Simulation summary

At the DFT (r2SCAN) level, ZrTaZn6 (space group P4/mmm, No. 123) shows a states at the Fermi level per eV per atom of its element (Zr 4d) of 1.47, a states at the Fermi level per eV per atom of its element (Ta 5d) of 1.18 and a states at the Fermi level per eV per atom of its element (Zn 3d) of 0.015.
According to hybrid DFT (HSE06), GePN3 (space group Cc, No. 9) has a computed least direct gap of 5.30 eV, a computed band gap with spin-orbit coupling of 5.30 eV, a density of 4.03 g/cm³ and an energy above competing phases of 34 meV/atom.
According to DFT (r2SCAN), V2Ni8Rh (space group C2/m, No. 12) has a volume of 11.1 Å³/atom.
At the DFT (r2SCAN) level, monoclinic ZrMo2O8 (space group C2/c, No. 15) (at a temperature of 300 K) shows a lattice thermal conductivity (a) of 2.4 W/(m K), a lattice thermal conductivity (b) of 1.9 W/(m K) and a lattice thermal conductivity (c) of 2.4 W/(m K).
At the r²SCAN+rVV10 level, Sr4OBr6 (space group P63mc, No. 186) shows a highest phonon frequency of 396 cm-1, a highest longitudinal phonon frequency at gamma of 396 cm-1, a mean phonon frequency of 126 cm-1, a Debye temperature of the mean phonon frequency of 242 K, a widest phonon gap of 161 cm-1 and a zero point energy of 23.5 meV/atom.
At the DFT (PBEsol) level, CsNaMg2As2 (space group P4mm, No. 99) shows a mean electron effective mass of 0.13 m_e.
According to PET-MAD-S 1.6 (machine-learned potential), Cu2InBSe4 (space group I-4) has a bulk modulus of 70 GPa.
According to MACE-MPA-0 (machine-learned potential), Hf3Ir (space group Pm-3n, No. 223) (remark: doubtful: the cell is unstable against strain in DFT) has an elastic constant C11 of 202.9 GPa, an elastic constant C12 of 111.1 GPa and an elastic constant C44 of -57.56 GPa.